Task: estimate the r2SCAN+SOC result for CoTi4S8 (space group C2/m).
Answer: Co orbital magnetic moment (spin quantization axis along [1 0 0.13]) 0.076 μB and Co orbital magnetic moment (spin quantization axis along [0.46 0 1]) 0.066 μB

Task: estimate the r2SCAN+SOC result for Cs2NaGdAt6 (space group Fm-3m).
Answer: Gd orbital moment for magnetization along the a axis 0.064 μB

Task: estimate the r2SCAN+SOC result for NiPt intermetallic (space group Cmcm).
Answer: orbital moment μ_L of Pt for spins parallel to the c axis 0.090 μB and Pt orbital moment for magnetization along the b axis 0.084 μB

Task: estimate the r2SCAN+SOC result for Fe6NiP4 (iron nickel phosphide) (space group P-6m2).
Answer: orbital moment μ_L of Ni for spins parallel to the c axis 0.006 μB

Q: What does r2SCAN+SOC give for TiMnAs (titanium manganese arsenide) (space group P-62m)?
A: The orbital moment μ_L of Ti for spins parallel to the c axis is -0.005 μB and the m_orb(Ti) for M ∥ [210] is -0.004 μB.

Task: estimate the r2SCAN+SOC result for Zr2FeAg intermetallic (space group P4/mmm).
Answer: orbital moment μ_L of Fe for spins parallel to the c axis 0.038 μB

Task: estimate the r2SCAN+SOC result for Ta2Ni3Ge (tantalum nickel germanide) (space group P63/mmc).
Answer: orbital moment μ_L of Ta for spins parallel to the c axis -0.050 μB, orbital moment μ_L of Ni for spins parallel to the c axis 0.050 μB, Ta orbital moment for magnetization along the a axis -0.048 μB and Ni orbital moment for magnetization along the a axis 0.050 μB

Q: What does r2SCAN+SOC give for TaMn2Al5 (space group I4/mmm)?
A: The orbital moment μ_L of Ta for spins parallel to the c axis is -0.016 μB.

Task: estimate the r2SCAN+SOC result for VPN3 (space group Amm2).
Answer: V orbital moment for magnetization along the a axis -0.009 μB and orbital moment μ_L of V for spins parallel to the c axis -0.012 μB

Q: What does r2SCAN+SOC give for MgTi2Co3 intermetallic (space group P4/mmm)?
A: The orbital moment μ_L of Ti for spins parallel to the c axis is -0.010 μB.

Task: estimate the r2SCAN+SOC result for LaMnCoC2 (lanthanum manganese cobalt carbide) (space group I-4m2).
Answer: orbital moment μ_L of Co for spins parallel to the c axis 0.006 μB and Co orbital moment for magnetization along the a axis -0.001 μB

Task: estimate the r2SCAN+SOC result for LiFeI4 (space group P-42c).
Answer: orbital moment μ_L of Fe for spins parallel to the c axis 0.112 μB and Fe orbital moment for magnetization along the a axis 0.116 μB

Task: estimate the r2SCAN+SOC result for L21 MnCo2As.
Answer: Mn orbital moment for magnetization along the a axis 0.011 μB and Co orbital moment for magnetization along the a axis 0.030 μB

Q: What does r2SCAN+SOC give for NbFe4Au intermetallic (space group F-43m)?
A: The Nb orbital moment for magnetization along the a axis is -0.029 μB, the Fe orbital moment for magnetization along the a axis is 0.043 μB and the Au orbital moment for magnetization along the a axis is 0.033 μB.

Task: estimate the r2SCAN+SOC result for ZrCo4In intermetallic (space group F-43m).
Answer: Zr orbital moment for magnetization along the a axis -0.014 μB, Co orbital moment for magnetization along the a axis 0.089 μB and In orbital moment for magnetization along the a axis -0.002 μB

Task: estimate the r2SCAN+SOC result for Ti2Fe2Rh2InGa (space group P-4m2).
Answer: orbital moment μ_L of Fe for spins parallel to the c axis 0.050 μB and Rh orbital moment for magnetization along the a axis 0.004 μB

Q: What does r2SCAN+SOC give for TiCoRhGa intermetallic (space group F-43m)?
A: The orbital moment μ_L of Co for spins parallel to the c axis is 0.038 μB, the Co orbital moment for magnetization along the a axis is 0.038 μB and the Rh orbital moment for magnetization along the a axis is 0.004 μB.

Task: estimate the r2SCAN+SOC result for NiPd3Zn (space group C2/m).
Answer: Ni orbital moment for magnetization along the b axis 0.071 μB

Q: What does r2SCAN+SOC give for TaVPt6 intermetallic (space group P4/mmm)?
A: The orbital moment μ_L of V for spins parallel to the c axis is 0.044 μB and the V orbital moment for magnetization along the a axis is 0.033 μB.

Task: estimate the r2SCAN+SOC result for ZrFeAs (zirconium iron arsenide) (space group I4/mmm).
Answer: orbital moment μ_L of Zr for spins parallel to the c axis -0.002 μB and orbital moment μ_L of Fe for spins parallel to the c axis 0.055 μB

Q: What does r2SCAN+SOC give for CaCo3Ga2 intermetallic (space group P6/mmm)?
A: The orbital moment μ_L of Co for spins parallel to the c axis is 0.086 μB and the Co orbital moment for magnetization along the a axis is 0.071 μB.

Task: estimate the r2SCAN+SOC result for Rb2VCl4 (rubidium vanadium chloride) (space group I4/mmm).
Answer: orbital moment μ_L of V for spins parallel to the c axis -0.025 μB and m_orb(V) for M ∥ [110] -0.024 μB

Q: What does r2SCAN+SOC give for ThCr2Si2-type BaCo2As2?
A: The m_orb(Co) for M ∥ [1 −1 0] is 0.072 μB and the m_orb(Co) for M ∥ [110] is 0.047 μB.

Task: estimate the r2SCAN+SOC result for LaV2Ge2 (lanthanum vanadium germanide) (space group I4/mmm).
Answer: orbital moment μ_L of V for spins parallel to the c axis -0.035 μB and V orbital moment for magnetization along the a axis -0.034 μB

Task: estimate the r2SCAN+SOC result for Sc2VInC (scandium vanadium indium carbide) (space group P4/mmm).
Answer: orbital moment μ_L of V for spins parallel to the c axis -0.025 μB and V orbital moment for magnetization along the a axis -0.025 μB

Task: estimate the r2SCAN+SOC result for Ca2CoIr3 intermetallic (space group R-3m).
Answer: orbital moment μ_L of Co for spins parallel to the c axis 0.129 μB, Co orbital moment for magnetization along the a axis 0.084 μB and Ir orbital moment for magnetization along the a axis 0.034 μB

Q: What does r2SCAN+SOC give for Cs2CuHgCl6 (cesium copper mercury chloride) (space group I4/mmm)?
A: The orbital moment μ_L of Cu for spins parallel to the c axis is 0.069 μB and the Cu orbital moment for magnetization along the b axis is 0.023 μB.

Task: estimate the r2SCAN+SOC result for CoRh3Ir4 intermetallic (space group C2/m).
Answer: Co orbital moment for magnetization along the b axis 0.073 μB

Q: What does r2SCAN+SOC give for Mn2PtTe6 (manganese platinum telluride) (space group P-31m)?
A: The orbital moment μ_L of Mn for spins parallel to the c axis is 0.046 μB and the m_orb(Mn) for M ∥ [1 −1 0] is 0.044 μB.

Task: estimate the r2SCAN+SOC result for Co2N (space group Pnnm).
Answer: Co orbital moment for magnetization along the b axis 0.038 μB

Q: What does r2SCAN+SOC give for Y8Co intermetallic (space group P-62m)?
A: The Co orbital moment for magnetization along the a axis is 0.057 μB.

Task: estimate the r2SCAN+SOC result for FrFe2F6 (space group I41/amd).
Answer: orbital moment μ_L of Fe for spins parallel to the c axis 0.052 μB and Fe orbital moment for magnetization along the b axis 0.025 μB